According to r2SCAN meta-GGA, C1 Mn3 Pd1 (Pm3̄m) (remark: not the ground state) has a softest optical mode frequency at q = 0 (negative if unstable) of 133.8 cm⁻¹.
At the r²SCAN shifted to the HSE06 gap level, F5 Li1 Ti1 (C2/c) shows a direct optical absorption onset E_onset at 1 μm⁻¹ of 6.57 eV, a computed optical absorption onset relative to E_g of 0.19 eV, a direct optical absorption onset E_onset at 10 μm⁻¹ of 6.94 eV, an α_direct at λ = 589 nm of 0.00 per μm and an ideal solar cell efficiency for a 0.5 μm thick absorber with direct absorption only of 0.0 %.
At the Boltzmann equation in r²SCAN+rVV10 level, Be2 Ge1 Te3 (R3m) (temperature: 300) shows an orientation-averaged phonon thermal conductivity at 300 K from r²SCAN Boltzmann transport calculations of 6.00 W/(m K), a mean fractional phonon linewidth ⟨Γ/ω⟩ at T = 300 K from vdW-corrected r²SCAN of 0.8 % and a coherence fraction κ_C/(κ_P + κ_C) at 300 K from r2SCAN BTE calculations of 3.27 %.
At the r²SCAN with HSE06 band edges level, Cu on AlN(0001) (remark: this method failed its lab check) shows an n-SBH of 2.54 eV and a p-SBH of 3.07 eV.